Calculated properties

| Compound | Space group | System | Functional | Median mean free path of heat-carrying phonons [nm] | Median group speed of heat-conducting phonon modes [km/s] | Median lifetime of heat-carrying phonons [ps] |
|---|---|---|---|---|---|---|
| Ca5SnSe6 | C2/m | at 300 K | r2SCAN+rVV10 | 46 | 2.3 | 16 |